Computed values

Ga2O3 in R3m | DFT-PBEsol | unit-cell volume (hexagonal axes, 15 atoms) 153.5 Å³
V2N3 in P-3m1, trigonal | PET-OMat-S (machine-learned potential) | unit-cell volume (5 atoms) 42.74 Å³
PtTiSi in Pnma, orthorhombic | PET-MAD-S 1.6 (machine-learned potential) | unit-cell volume (12 atoms) 177.6 Å³
FeMnTaHf in F-43m, cubic | DFT-r2SCAN | unit-cell volume (16 atoms) 233.9 Å³